[r²SCANh] YAg4Ga3(SO4)8 in C2/m: cell volume V = 1236 Å³, number of atoms in the cell = 96
[r2SCAN] Li₇AsF₄ in No. 139: cell volume V (Z = 2) = 253.7 Å³, volume per atom = 10.57 Å³
[r²SCAN+rVV10] C9H11NO3S in P21/m: cell volume V = 488.0 Å³, number of atoms in the cell = 50
[PBEsol] MnFeVGeN in No. 69 (remark: doubtful): cell volume V (Z = 8) = 434.5 Å³
[revPBE] rock-salt rubidium chloride: cell volume V = 325.9 Å³, number of formula units Z = 4
[PBEsol] Pb₂Cs₂Cl₃Br₃ in No. 115: cell volume V (10 atoms) = 379.7 Å³
[r2SCAN] FeMn₂LiO₄ in No. 82: cell volume V = 188.2 Å³, number of formula units Z = 2
[r2SCAN] AlNi₆Mn in No. 123: cell volume V (8 atoms) = 88.56 Å³
[PBE] AuNi₂Ir in No. 47: cell volume V = 54.50 Å³, number of atoms in the cell = 4, volume per atom = 13.62 Å³
[PBEsol] ordered MoSi₀.₅Ge₀.₅ in No. 38: cell volume V = 116.1 Å³, number of atoms in the cell = 8
[vdW-DF-C09] Al₄CaBaSe₄Te₄ in No. 21: cell volume V = 832.1 Å³, number of atoms in the cell = 28, volume per atom = 29.72 Å³
[MS1] Na₂KBN₂ in No. 139: cell volume V = 183.7 Å³, number of atoms in the cell = 12